DFT results

- BaCaH2O2At2 in Cm: DFT-PBEsol (remark: without LO-TO splitting) highest phonon wavenumber at q = 0 (without LO–TO splitting) 3624 1/cm
- Ag2AuCu5 in Amm2: PET-OMat-S (machine-learned potential) (remark: without LO-TO splitting) highest phonon wavenumber at q = 0 (without LO–TO splitting) 206 1/cm
- Zr3SSe5 in P3m1: r²SCAN+D3(BJ) (remark: without LO-TO splitting) highest phonon wavenumber at q = 0 (without LO–TO splitting) 315 1/cm
- KNa4CuO2Se in P4/mmm, uniaxial strain ε = +3% along [001]: DFT-PBEsol (remark: without LO-TO splitting) highest phonon wavenumber at q = 0 (without LO–TO splitting) 623 1/cm
- Ba4ZnCd in Cmmm, -4.5% biaxial strain in the (001) plane: DFT-r2SCAN (remark: without LO-TO splitting) highest phonon wavenumber at q = 0 (without LO–TO splitting) 112 1/cm
- Mg2CdBN3 in P63/mmc: SevenNet-0 (machine-learned potential) (remark: without LO-TO splitting) highest phonon wavenumber at q = 0 (without LO–TO splitting) 1831 1/cm
- MnFe3Co3Pt in P4mm: DFT-PBEsol (remark: not the ground state; without LO-TO splitting) highest phonon wavenumber at q = 0 (without LO–TO splitting) 318 1/cm
- Zr4CN3 in R-3m, under an applied pressure of 3 GPa: DFT-PBEsol (remark: without LO-TO splitting) highest phonon wavenumber at q = 0 (without LO–TO splitting) 611 1/cm
- BaAu2In2 in I4/mmm: DFT-PBEsol (remark: without LO-TO splitting) highest phonon wavenumber at q = 0 (without LO–TO splitting) 139 1/cm
- Ba3SrN4Br2 in P1, lattice fixed to that of Ba3SrN4I2: DFT-r2SCAN (remark: without LO-TO splitting) highest phonon wavenumber at q = 0 (without LO–TO splitting) 1258 1/cm
- copper iron sulfide in I-42d: RPBE (remark: without LO-TO splitting) highest phonon wavenumber at q = 0 (without LO–TO splitting) 336 1/cm
- Li7Nb7WO24 in R3: r²SCANh (remark: without LO-TO splitting) highest phonon wavenumber at q = 0 (without LO–TO splitting) 876 1/cm